Simulation summary

Formula & Space group & Functional & Result \\
\hline
tetragonal CuGaGe2Sr & I-4m2 & r2SCAN & energy above the ground-state hull 48 meV/atom; cohesive energy 3.63 eV/atom; electronic density of states at the Fermi level N(EF) 0.18 per eV per atom; unrenormalized Sommerfeld coefficient γ0 2.10 mJ/(mol K²); crystal density 6.15 g/cm3 \\
tetragonal Ca2Pt3Si4Zr & P-4m2 & r2SCAN & energy above the ground-state hull 108 meV/atom; cohesive energy 5.49 eV/atom; electronic density of states at the Fermi level N(EF) 0.34 per eV per atom; unrenormalized Sommerfeld coefficient γ0 8.1 mJ/(mol K²); crystal density 7.80 g/cm3; ΔHf (incl. SOC) -0.926 eV/atom \\
monoclinic Cl6Cu2K2Rb & C2/m & r²SCAN+rVV10 & energy above the ground-state hull 57 meV/atom; cohesive energy 3.26 eV/atom; electronic density of states at the Fermi level N(EF) 0.48 per eV per atom; unrenormalized Sommerfeld coefficient γ0 12.5 mJ/(mol K²); crystal density 2.63 g/cm3 \\
orthorhombic Be5Rh3 & Cmmm & r2SCAN & energy above the ground-state hull 0.0 meV/atom; cohesive energy 5.03 eV/atom; electronic density of states at the Fermi level N(EF) 0.12 per eV per atom; unrenormalized Sommerfeld coefficient γ0 2.32 mJ/(mol K²); crystal density 7.36 g/cm3 \\